{"compound": "SrSc2O4", "space_group": "Cmcm", "method": "r²SCAN", "average QTAIM charge of Sr [e]": 1.57, "average QTAIM charge of Sc [e]": 2.06, "average QTAIM charge of O [e]": -1.42}
{"compound": "Mo2MnB2", "space_group": "Immm", "method": "r²SCAN", "average QTAIM charge of Mo [e]": 0.73, "average QTAIM charge of Mn [e]": 0.33, "average QTAIM charge of B [e]": -0.90}
{"compound": "triclinic C₁₂H₁₂Cl₄N₁₀Zn", "space_group": "P1̄, #2", "method": "r²SCAN+rVV10", "average QTAIM charge of Zn [e]": 1.16, "average QTAIM charge of C [e]": 0.35, "average QTAIM charge of N [e]": -0.59, "average QTAIM charge of H [e]": 0.28, "average QTAIM charge of Cl [e]": -0.69}
{"compound": "SrPtGeSi", "space_group": "Cmcm", "method": "r²SCAN", "average QTAIM charge of Sr [e]": 1.39, "average QTAIM charge of Pt [e]": -1.74, "average QTAIM charge of Ge [e]": -0.55, "average QTAIM charge of Si [e]": 0.90}
{"compound": "orthorhombic LaAm₃N₄", "space_group": "Cmmm, #65", "method": "r²SCAN", "average QTAIM charge of La [e]": 1.72, "average QTAIM charge of Am [e]": 1.65, "average QTAIM charge of N [e]": -1.67}
{"compound": "Nb4V2Mo3", "space_group": "P-3m1", "method": "r²SCAN", "average QTAIM charge of Nb [e]": 0.31, "average QTAIM charge of V [e]": 0.40, "average QTAIM charge of Mo [e]": -0.68}
{"compound": "tetragonal Pd₁₂CuZn₃", "space_group": "P4/mmm, #123", "method": "r²SCAN", "average QTAIM charge of Pd [e]": -0.17, "average QTAIM charge of Cu [e]": 0.32, "average QTAIM charge of Zn [e]": 0.58}
{"compound": "monoclinic FeGaSbO₆", "space_group": "C2/c, #15", "method": "r²SCAN+U", "average QTAIM charge of Fe [e]": 2.01, "average QTAIM charge of Ga [e]": 2.01, "average QTAIM charge of Sb [e]": 3.05, "average QTAIM charge of O [e]": -1.18}